Computed values

## antimony arsenide (C2/m, no. 12)
r2SCAN+D4 results
unit-cell volume (Z = 4): 221.0 Å³

## 1T-VSe2 (P-3m1)
OFR2 results
volume of the unit cell (3 atoms): 59.16 Å³
volume per atom: 19.72 Å³

## Ti2MnCoPt2Ga2 (P-4m2)
r²SCAN results
volume of the conventional unit cell (8 atoms): 114.7 Å³
volume per atom: 14.34 Å³

## AlPO4 (I-4)
MACE-MPA-0+D3(BJ) (machine-learned potential) results
unit cell volume (12 atoms): 184.5 Å³
volume per atom: 15.37 Å³

## In1 Sc1 Zr4 (Cmmm, no. 65)
GGA-PBEsol results
unit cell volume (12 atoms): 264.2 Å³

## Al1 Au1 (Pnma, no. 62)
LDA results
volume of the unit cell: 133.1 Å³
number of formula units Z: 4

## Bi2 Cu1 Ni3 (P-6m2, no. 187)
LDA results
conventional cell volume (Z = 1): 91.33 Å³
volume per atom: 15.22 Å³

## HfTiC2 (Pmmn)
GGA-PBEsol results
volume of the conventional unit cell (8 atoms): 88.82 Å³

## Ga1 In2 Si3 Sr6 (C2, no. 5)
SG4 results
unit cell volume (24 atoms): 726.1 Å³

## potassium hydrogen sulfate (P1, no. 1)
r2SCAN+rVV10 results
cell volume: 91.28 Å³
number of formula units Z: 1
volume per atom: 13.04 Å³

## ordered Ba0.75Sr0.25NiO2 (Imm2, no. 44)
r²SCAN results
cell volume V (32 atoms): 488.8 Å³
volume per atom: 15.27 Å³

## As1 O8 Sb1 V2 (P1, no. 1)
LDA results
unit-cell volume: 133.9 Å³
number of formula units Z: 1
volume per atom: 11.16 Å³

## ordered Sc0.2Al0.4Ga0.4N (C2, no. 5)
HSE results
cell volume V (40 atoms): 461.9 Å³

## Fe3 Pd1 Pt2 (P3m1, no. 156)
GGA-PBEsol results
cell volume: 80.91 Å³
number of formula units Z: 1

## Ag2HgGeSe4 (I-4)
MACE-MPA-0 (machine-learned potential) results
unit cell volume: 442.6 Å³
number of atoms in the cell: 16
volume per atom: 27.66 Å³

## K4BeP2 (R-3m)
r2SCAN+rVV10 results
volume of the unit cell (hexagonal axes, Z = 3): 663.2 Å³

## Si4Ge3C (P-43m)
GFN1-xTB (tight binding) results
unit cell volume: 155.9 Å³
number of formula units Z: 1

## Au7 Hf1 (Fm-3m, no. 225)
r²SCAN results
unit cell volume: 575.4 Å³
number of formula units Z: 4
volume per atom: 17.98 Å³

## MoSSe (P-6m2)
GFN1-xTB (tight binding) results
remark: doubtful: it relaxed to a cell whose proportions differ from the given one's by over 8%
unit cell volume (6 atoms): 113.9 Å³
volume per atom: 18.98 Å³

## CdHgZnSe3 (P3m1)
Stillinger-Weber (force field) results
volume of the conventional unit cell (6 atoms): 156.2 Å³
volume per atom: 26.03 Å³

## Fe5CoNi (R3m)
GGA-PBEsol results
remark: doubtful: the cells may be in different spin or electronic states, so their differences needn't come from the stated change
volume of the unit cell (hexagonal axes, Z = 3): 213.1 Å³

## Ca1 Pb1 S6 W2 (P4/mmm, no. 123)
SevenNet-l3i5 (machine-learned potential) results
unit-cell volume: 216.7 Å³
number of atoms in the cell: 10
volume per atom: 21.67 Å³

## Co1 Mn1 N2 Zn6 (I4/mmm, no. 139)
TM results
remark: doubtful
unit cell volume: 252.4 Å³
number of atoms in the cell: 20
volume per atom: 12.62 Å³

## B1 Mo1 O3 (P63/m, no. 176)
r2SCAN+U results
unit cell volume (10 atoms): 117.1 Å³
volume per atom: 11.71 Å³

## Mg2TiGeN4 (Pmn21)
revTPSS results
conventional cell volume: 193.9 Å³
number of atoms in the cell: 16

## Sc2MnNi3 (Cmmm)
MACE-MPA-0 (machine-learned potential) results
volume of the conventional unit cell (Z = 2): 173.8 Å³

## As1 B1 Zr2 (R-3m, no. 166)
r²SCAN results
volume of the conventional unit cell (hexagonal axes, Z = 3): 208.7 Å³

## Ba5BiAsO2 (Cm)
r²SCAN results
unit-cell volume: 596.5 Å³
number of atoms in the cell: 18

## Ba1 Pb3 S2 Se2 (R-3m, no. 166)
GGA-PBEsol results
volume of the conventional unit cell (hexagonal axes): 685.3 Å³
number of atoms in the cell: 24

## Al1 In1 N4 Sc1 Y1 (Pmm2, no. 25)
GGA-PBE results
volume of the unit cell: 97.83 Å³
number of atoms in the cell: 8
volume per atom: 12.23 Å³

## Tb2Ni2Zn (Immm)
r²SCAN results
volume of the conventional unit cell: 181.6 Å³
number of formula units Z: 2

## ordered Cd0.5Hg0.5S (P3m1, no. 156)
PET-OMat-S (machine-learned potential) results
conventional cell volume (4 atoms): 106.4 Å³
volume per atom: 26.59 Å³